Calculated properties

| Crystal | Space group | System | Theory | Remark | Result | experimental value |
|---|---|---|---|---|---|---|
| Heusler Au2InLa | Fm-3m | at: X | PBEsol, harmonic | - | lowest zone-centre optic phonon wavenumber calculated with PBEsol (negative when imaginary) 60 cm^-1; highest Γ-point phonon frequency without LO-TO splitting (PBEsol) 124 cm^-1; min ωph(q) over cell-doubling q (PBEsol, < 0 if imaginary) -15 cm^-1; GGA-PBEsol frequency of the leading phonon instability (negative, 0 if absent) -15 cm^-1; ω_max (PBEsol phonons) 135 cm^-1; frequency ω_min of the softest vibrational mode at q = X computed with the PBEsol functional (< 0 if imaginary) -15 cm^-1 | - |
| NiSiSr | P4/nmm | - | r2SCAN+rVV10 | - | signed distance to the hull of all other phases (positive above) 40 meV per atom; electronic density of states at the Fermi level N(EF) 0.54 per eV per atom | - |
| AsLiMgO4 | Pnma | - | HSE06 hybrid DFT | - | calculated min. direct gap 5.81 eV | - |
| 3C-silicon carbide | - | - | PW91 | - | mh* (harmonic average over directions) 0.504 m0 | hole mass 0.45 m_e (3C) |
| Cl2O5W2 | C2/m | - | HSE06 hybrid DFT | - | calculated min. direct gap 2.63 eV | - |
| CdCs2O7P2 | C2/c | - | r2SCAN meta-GGA | - | density 4.85 g/cm^3; signed distance to the hull of all other phases (positive above) 33 meV per atom; cohesive energy of the solid 4.72 eV/atom | - |
| IrRu | P4/mmm | - | GGA-PBEsol | - | DOS within ~0.2 eV of EF 0.880 states/eV per atom; average Fermi velocity 6.979 10⁵ m/s; isotropically averaged Drude plasma energy 10.01 eV; Drude ħω_p (ab-plane component) 10.07 eV; Drude plasma energy ħω_p along the c axis 9.891 eV; orientationally averaged ρλ figure of merit 3.939 10⁻¹⁶ Ω m² | - |
| Cr3O8 | P-3 | - | r2SCAN meta-GGA | - | density 3.09 g/cm^3; cohesive energy of the solid 4.78 eV/atom | - |
| ScPd3Ag | Cmmm | - | r2SCAN meta-GGA | - | density 9.80 g/cm^3; cohesive energy of the solid 4.50 eV/atom; electronic density of states at the Fermi level N(EF) 0.27 per eV per atom | - |
| half-Heusler AuSnY | - | - | r2SCAN+rVV10 | - | G-modulus 47.5 GPa; elastic modulus 122 GPa | - |
| BrPPt | P3m1 | atomically thin sheet, number of layers: 3 | DFT-LDA | doubtful: it includes the strain energy of another functional's geometry | cleaving energy 0.17 J m-2 | - |
| BaInGe | P63/mmc | - | r2SCAN meta-GGA | - | bulk modulus K 39 GPa | - |